Simulation summary

According to PET-OMAD-S (machine-learned potential), TiNi2Sn (space group Fm-3m) (at 4 GPa) (remark: without LO-TO splitting) has a highest phonon wavenumber at q = 0 (without LO–TO splitting) of 222 cm⁻¹.

At the PBEsol level, CuMgPdSn (space group F-43m) (remark: without LO-TO splitting) shows a highest phonon wavenumber at q = 0 (without LO–TO splitting) of 245 cm⁻¹.